AM05 gives Rb<sub>2</sub>KNb<sub>3</sub>O<sub>9</sub> (P3m1, No. 156) a volume of the conventional unit cell (Z = 1) of 200.0 Å³.
DFT-PBE gives Sr2Si5N8 (Pmn21) a cell volume of 371.7 Å³ and a number of atoms in the cell of 30.
CHGNet 0.3.0 (machine-learned potential) predicts that TiCeGe (P4/nmm, no. 129) has a unit cell volume of 132.3 Å³, a number of formula units Z of 2 and a volume per atom of 22.05 Å³.
DFT-PBE gives ScBiBa<sub>2</sub>O<sub>6</sub> (R-3, no. 148) a unit cell volume (hexagonal axes, 30 atoms) of 453.6 Å³.
rev-vdW-DF2 gives Ge<sub>2</sub>Sc<sub>2</sub>Se<sub>5</sub> (P-3m1, no. 164) a unit-cell volume (Z = 1) of 211.3 Å³ and a volume per atom of 23.48 Å³.
MACE-MPA-0 (machine-learned potential) predicts that Al3GaTe2Se2 (C2) has a unit cell volume of 447.7 Å³ and a number of formula units Z of 2.
DFT (r2SCAN) gives Rh<sub>2</sub>Nb<sub>2</sub>Ta<sub>7</sub> (P-1, no. 2) a volume of the conventional unit cell (11 atoms) of 188.4 Å³.
DFT (r2SCAN) gives HgZnSeS (I212121) a unit cell volume of 386.2 Å³ and a number of formula units Z of 4.
r²SCAN+rVV10 predicts that AlZn<sub>2</sub>Au<sub>4</sub>Ag (P4/mmm, no. 123) has a conventional cell volume of 127.8 Å³, a number of formula units Z of 1 and a volume per atom of 15.97 Å³.
r²SCAN+U gives Fe<sub>2</sub>CdOCl<sub>6</sub> (R-3, no. 148) a unit cell volume (hexagonal axes) of 857.4 Å³, a number of formula units Z of 3 and a volume per atom of 28.58 Å³.
GFN1-xTB (tight binding) gives SiC (P-4m2, no. 115) a unit-cell volume of 90.58 Å³, a number of formula units Z of 4 and a volume per atom of 11.32 Å³.
r²SCAN+rVV10 gives C15H12Cl4N4S4 (C2/c) a volume of the conventional unit cell of 1984 Å³ and a number of formula units Z of 4.
r²SCAN+rVV10 predicts that KAuI3 (C2/m) has a unit-cell volume (20 atoms) of 771.2 Å³.
PET-MAD-S 1.6 (machine-learned potential) predicts that HgMgTeSe (Cm, no. 8) has a unit-cell volume (16 atoms) of 496.7 Å³.
r²SCAN+rVV10 predicts that CaPtCu (Imma) has a conventional cell volume (Z = 4) of 206.8 Å³ and a volume per atom of 17.23 Å³.
PET-OMat-S (machine-learned potential) gives NbTiN<sub>2</sub> (P4/mmm, no. 123) a unit cell volume of 41.63 Å³ and a number of atoms in the cell of 4.
DFT (LDA) gives CdZnTe2 (R3m) a volume of the conventional unit cell (hexagonal axes) of 368.2 Å³ and a number of formula units Z of 3.
DFT (r2SCAN) predicts that K<sub>2</sub>TiO<sub>3</sub> (#63) has a unit cell volume of 379.7 Å³ and a number of atoms in the cell of 24.
PET-OMAD-S (machine-learned potential) predicts that CGe<sub>2</sub>Si<sub>2</sub> (R3m, no. 160) has a cell volume (hexagonal axes) of 498.7 Å³ and a number of atoms in the cell of 30.
DFT (r2SCAN) gives La2InO2 (I4/mmm) a unit cell volume of 245.1 Å³ and a number of atoms in the cell of 10.
BEEF-vdW gives Sn (Fmmm, no. 69) a unit cell volume (4 atoms) of 115.2 Å³ and a volume per atom of 28.80 Å³.
r²SCAN+rVV10 gives C<sub>10</sub>H<sub>7</sub>ClN<sub>2</sub> (P2<sub>1</sub>/c, no. 14) a unit-cell volume of 860.8 Å³ and a number of formula units Z of 4.
MACE-MPA-0 (machine-learned potential) gives Ag<sub>5</sub>Sc (P4/mmm, no. 123) a unit-cell volume (6 atoms) of 112.6 Å³.
MACE-MPA-0 (machine-learned potential) predicts that Sc2ZrO (Cmmm) has a volume of the unit cell of 139.8 Å³ and a number of formula units Z of 2.
DFT (r2SCAN) gives NbPd2Pt (P4/mmm) a volume of the unit cell of 61.83 Å³ and a number of atoms in the cell of 4.
vdW-DF3-opt2 gives Ca3Ga3TaSi2O14 (P321) a volume of the unit cell of 284.5 Å³ and a number of formula units Z of 1.
DFT (LDA) gives MgCd2ZnTe4 (R3m) a cell volume (hexagonal axes) of 754.3 Å³ and a number of formula units Z of 3.
SevenNet-0 (machine-learned potential) gives AuCoVY (Amm2, no. 38) a cell volume of 153.1 Å³ and a number of atoms in the cell of 8.
rev-vdW-DF2 predicts that InTlSe<sub>2</sub> (Cm, no. 8) has a cell volume V (Z = 4) of 493.0 Å³ and a volume per atom of 30.81 Å³.
PET-MAD-S 1.6 (machine-learned potential) predicts that Al<sub>2</sub>Hg<sub>2</sub>Y (I4/mmm, no. 139) has a unit-cell volume of 214.3 Å³ and a number of atoms in the cell of 10.
DFT-PBE gives In2Al2GaSb5 (C2) a volume of the unit cell of 656.8 Å³ and a number of formula units Z of 2.
DFT (r2SCAN) gives Au5Ag (P2/m) a volume of the conventional unit cell of 104.9 Å³ and a number of formula units Z of 1.